{"compound": "Ni₂Sc₂Te₅", "space_group": "C2/m", "method": "r2SCAN+rVV10", "remark": "the magnetic order is undecided", "total magnetic moment [μB per formula unit]": 0.2}
{"compound": "CaGaSb₂", "space_group": "Pmc2₁", "method": "r2SCAN meta-GGA", "magnetic moment per formula unit [μB]": 0.00}
{"compound": "Cs₂K₃AgAs₂", "space_group": "P6₃/mmc", "method": "r2SCAN+rVV10", "magnetic moment per formula unit [μB]": 0.00}
{"compound": "GdTaNb₃C₅", "space_group": "R3m", "method": "r2SCAN meta-GGA", "magnetic moment [μB per formula unit]": 6.98}
{"compound": "Sn(NH₂)₂F₂", "space_group": "C2/m", "method": "HSE06+D3", "total moment μ_tot [μB per formula unit]": 0.00}
{"compound": "Tm₂RhSn₂", "space_group": "C2/m", "method": "GGA-PBE", "remark": "4f moments left out", "total spin moment per formula unit [μB]": 0.00}
{"compound": "Co₈RuSe₈", "space_group": "Fm3̄m", "method": "r2SCAN meta-GGA", "total spin moment [μB/formula unit]": 0.00}
{"compound": "Sc₆Ti₂O₁₃", "space_group": "Amm2", "method": "r2SCAN meta-GGA", "total magnetic moment [μB per formula unit]": 0.00}
{"compound": "EuSO₄", "space_group": "I4̄2m", "method": "r2SCAN+rVV10", "total spin moment per formula unit [μB]": 7.00}
{"compound": "Y₂Ti₂O₃S₃", "space_group": "P4̄m2", "method": "DFT-LDA", "magnetic moment per formula unit [μB]": 0.01}
{"compound": "ZrNb₂O₇", "space_group": "Pnna", "method": "r2SCAN+rVV10", "net moment per formula unit [μB]": 0.00}
{"compound": "Ca₂FeO₃", "space_group": "Immm", "method": "optB86b-vdW", "remark": "another spin order may be lower", "magnetic moment [μB/formula unit]": 2.30}
{"compound": "Cs16Ni7MnF48", "space_group": "Fm-3m", "method": "r2SCAN+U", "remark": "the magnetic order is undecided", "magnetic moment [μB/formula unit]": 3.00}
{"compound": "FeSb2", "space_group": "I4/mcm", "method": "HSE06 hybrid DFT", "net magnetic moment [μB per formula unit]": 2.99}
{"compound": "TlSc(SeO₄)₂", "space_group": "P3̄m1", "method": "r2SCAN meta-GGA", "magnetic moment [μB/formula unit]": 0.00}
{"compound": "FeAl₆", "space_group": "Cmcm", "method": "revTPSS", "magnetic moment per formula unit [μB]": 0.00}
{"compound": "Li₁₃Mg₂Si₃", "space_group": "P6/mmm", "method": "GGA-PBE", "total magnetic moment [μB/formula unit]": 0.00}
{"compound": "GdRh", "space_group": "Pm-3m", "method": "B3LYP", "net magnetic moment [μB per formula unit]": 6.87}
{"compound": "Rb₂K₂V₂O₅", "space_group": "P2₁/c", "method": "r2SCAN meta-GGA", "net moment [μB/formula unit]": 0.00}
{"compound": "Cs2Cd3Nb2S9", "space_group": "P1", "method": "r2SCAN meta-GGA", "total spin moment per formula unit [μB]": 0.00}
{"compound": "Ti₂AgC", "space_group": "R3̄m", "method": "r2SCAN meta-GGA", "remark": "the magnetic order is undecided", "total magnetization per formula unit [μB]": 0.59}
{"compound": "ZrSb3", "space_group": "Pmc21", "method": "r2SCAN+D4", "magnetic moment [μB/formula unit]": 0.00}
{"compound": "BiAsO4", "space_group": "P21/m", "method": "GGA-PBE", "net moment [μB/formula unit]": 0.00}
{"compound": "TiVO4", "space_group": "I41md", "method": "GGA-PBE", "net magnetic moment [μB per formula unit]": 1.00}